Computed values

Crystal	Symmetry	Case	observed	Method	Result
BaSn2BrF5	#129	-	-	HSE	computed direct band gap 3.81 eV; computed fundamental gap including spin–orbit effects 3.42 eV; computed smallest same-k valence-to-conduction gap with SOC 3.76 eV
Sc5Se4	#87	-	-	HSE	maximum absolute site-projected moment within Sc spheres 0.29 μB
NaAlTa(PO4)3	#161	-	-	r²SCAN	phosphorus electric field gradient (Vzz) -3.64 ×10²¹ V/m²; asymmetry parameter of the electric field gradient at P 0.50
RhClF8	#2	-	-	r2SCAN+rVV10	E_hull 0.0 meV per atom; cohesive energy Ec 2.67 eV atom⁻¹; density ρ 3.61 g/cc
Ga4SnO8	#12	Cu_i	-	r2SCAN, against HSE06's band edges	ionisation energy of the defect's deepest level with respect to the closer band edge 1.67 eV
Ca2TiF6	#162	-	-	r2SCAN+U	atomic volume 14.3 Å³/atom
Co4Pd3	#156	-	-	AM05	DOS within ~0.4 eV of EF 1.103 states/eV per atom; spin polarization near the Fermi level -66.42 %; largest local spin magnetic moment μ_spin 1.960 μB
Rb2(N3)I	#127	p-type transport	-	HSE06 + SOC	thermoelectric power at 900 K and a carrier density of 1e+18 cm⁻³ 791 uV/K; thermoelectric power at 900 K and a carrier density of 1e+19 cm⁻³ 592 uV/K; thermoelectric power at 900 K and a carrier density of 1e+20 cm⁻³ 394 uV/K; thermoelectric power at 900 K and a carrier density of 1e+21 cm⁻³ 195 uV/K
thionyl difluoride	#29	(211) slab	-	r2SCAN+rVV10	E_surf 0.18 J/m²
CdIn4P4Se	R3m	-	-	r2SCAN+rVV10	specific heat at constant volume at 298 K 0.295 J g⁻¹ K⁻¹
In6IrO12	#148	-	-	r²SCAN	atomic volume 12.2 Å³/atom
Cs2NaLuAl2V8Si14O46	P1	-	-	r2SCAN+U+rVV10	atomic volume 13.9 Å³/atom
TiVO4	I41md	-	-	r2SCAN+U	NV (300 K) 3.3e+20 per cm³; VB1–VB2 splitting in the spin channel of the VBM 0.00 eV; magnitude of the VBM offset between spin channels 0.70 eV
KFeSe2	#15	-	-	r2SCAN+rVV10	electron effective mass at 3° from the c axis 2.2 m₀; me* (3° from a*) 8.4 m₀; b-axis electron effective mass 9.2 m₀
Sn3PtS6Se2	#156	+2.4% [11-20] uniaxial strain, lateral dimensions fixed	-	HSE06+D3(BJ)	computed minimum direct band gap 1.998 eV
Li2Pd3B	#212	-	a = 6.7 Å (polycrystal, electron diffraction)	r2SCANh	a 6.759 Å